At the the learned potential PET-MAD, at its own relaxed structure and not DFT's level, AcRu$_{3}$B$_{2}$ (P6/mmm) shows a mean atomic volume of the MLFF-optimized structure of 14.12 Å³ per atom, a MLFF-predicted E$_{form}$ after MLFF relaxation of -0.339 eV/atom and a ML-potential decomposition energy (negative if stable, all structures relaxed with the same potential) of 90 meV per atom.
At the the learned potential PET-MAD, at its own relaxed structure and not DFT's level, Ba$_{3}$B$_{2}$O$_{6}$ (C2/c) shows a mean atomic volume of the MLFF-optimized structure of 16.26 Å³ per atom, a MLFF-predicted E$_{form}$ after MLFF relaxation of -3.061 eV/atom and a ML-potential decomposition energy (negative if stable, all structures relaxed with the same potential) of -98 meV per atom.
According to the learned potential PET-OMATPES, at its own relaxed structure and not DFT's, NiPdPt$_{2}$O$_{6}$ (Cmmm) has a mean atomic volume of the MLFF-optimized structure of 11.10 Å³ per atom, a MLFF-predicted E$_{form}$ after MLFF relaxation of -0.714 eV/atom and a ML-potential decomposition energy (negative if stable, all structures relaxed with the same potential) of -15 meV per atom.
At the the learned potential PET-MAD, at its own relaxed structure and not DFT's level, ScSb2S4I (P21/m) shows a mean atomic volume of the MLFF-optimized structure of 29.46 Å³ per atom, a MLFF-predicted E$_{form}$ after MLFF relaxation of -0.890 eV/atom and a ML-potential decomposition energy (negative if stable, all structures relaxed with the same potential) of 27 meV per atom.
According to the learned potential PET-MAD, at its own relaxed structure and not DFT's, Li$_{2}$Ga$_{2}$Si$_{3}$O$_{10}$ (P1) has a mean atomic volume of the MLFF-optimized structure of 19.78 Å³ per atom, a MLFF-predicted E$_{form}$ after MLFF relaxation of -2.502 eV/atom and a ML-potential decomposition energy (negative if stable, all structures relaxed with the same potential) of 174 meV per atom.
According to the learned potential PET-OMATPES, at its own relaxed structure and not DFT's, Cs$_{3}$KNiSe$_{3}$ (P31c) has a mean atomic volume of the MLFF-optimized structure of 39.71 Å³ per atom, a MLFF-predicted E$_{form}$ after MLFF relaxation of -1.056 eV/atom and a ML-potential decomposition energy (negative if stable, all structures relaxed with the same potential) of 71 meV per atom.
According to the learned potential PET-MAD, at its own relaxed structure and not DFT's, Y$_{4}$Pt$_{3}$In$_{4}$ (Pbam) has a mean atomic volume of the MLFF-optimized structure of 22.89 Å³ per atom, a MLFF-predicted E$_{form}$ after MLFF relaxation of -0.877 eV/atom and a ML-potential decomposition energy (negative if stable, all structures relaxed with the same potential) of 181 meV per atom.